Simulation summary

crystal, symmetry, case, theory, remark, result
Ca2PtGaO6, P21/c, -, DFT-r2SCAN, -, "electrons per atom (filled shells, Pt 5d) 7.4; band centre from the Fermi level (filled shells, Pt 5d) -4.31 eV; electrons per atom (filled shells, Ga 4s) 0.5; band centre from the Fermi level (filled shells, Ga 4s) -6.81 eV; electrons per atom (filled shells, Ga 4p) 0.7; band centre from the Fermi level (filled shells, Ga 4p) -4.61 eV"
UCo2, Fd-3m, -, DFT-r2SCAN, -, colour CIELAB (L*) 83; colour CIELAB (a*) 2; colour CIELAB (b*) 0.00; colour CIELAB (C*) 2
Sc5Sb3, P63/mcm, -, DFT-r2SCAN, -, density 5.35 g/cm³; energy above competing phases 10 meV/atom; cohesive energy 4.42 eV/atom; states at Fermi level 0.61 per eV per atom
U2Ru3Si5, C2/c, -, DFT-r2SCAN, -, "electrons per atom (filled shells, U 6d) 2.9; band centre from the Fermi level (filled shells, U 6d) -3.31 eV; electrons per atom (filled shells, U 5f) 2.9; band centre from the Fermi level (filled shells, U 5f) -0.72 eV; electrons per atom (filled shells, Ru 4d) 7.4; band centre from the Fermi level (filled shells, Ru 4d) -2.88 eV"
Pd8Pt2Bi, C2/m, -, DFT-r2SCAN, -, permittivity at 633 nm (ε1) -14; permittivity at 633 nm (ε2) 21
TaNbC2, R-3m, -, r2SCAN+rVV10, -, density 11.11 g/cm³; energy above competing phases 18 meV/atom; cohesive energy 8.33 eV/atom; states at Fermi level 0.33 per eV per atom
Cmc21 BaZnF4(010) on F-43m GaAs(100), -, -, r2SCAN+rVV10, -, work of separation 0.425 J/m²; shortest distance across 2.03 Å; interface dipole -0.873 eV
MoRh6Ga, P4/mmm, -, DFT-PBEsol, without LO-TO splitting, highest zone-center phonon frequency 252 cm-1
Ga2MoO6, P42/mnm, "temperature: 900, bands: hse06, carriers: holes, doping: 19", perturbation theory (r2SCAN), -, "electronic permittivity, as AMSET was given it 6.0"
DyNiIn2, Cmcm, -, DFT-r2SCAN, -, plasma energy 3.7 eV; root mean square Fermi speed 0.52 ×10⁶ m/s; states of both spins at Fermi level 0.40 per eV per atom; electron phonon coupling lambda 0.27; transport electron phonon coupling 0.29; phonon energy below which half of the transport coupling lies 11 meV
Y6Te2Se, C2/m, -, r2SCAN+rVV10, -, reflectance (450 nm) 38 %; reflectance (550 nm) 46 %; reflectance (633 nm) 49 %; reflectance (650 nm) 49 %
ZrTiMn3Si, P63mc, -, DFT-r2SCAN, -, density 6.25 g/cm³; cohesive energy 4.50 eV/atom; states at Fermi level 0.59 per eV per atom